According to rMS-RPBEl, WMn$_{2}$In in P4/mmm, #123 (remark: doubtful) has a volume of the conventional unit cell of 63.08 Å³, a number of atoms in the cell of 4 and a volume per atom of 15.77 Å³.
According to r2SCAN+rVV10, InGeTe in R$\bar{3}$m, #166 has a volume of the conventional unit cell (hexagonal axes) of 561.4 Å³ and a number of formula units Z of 6.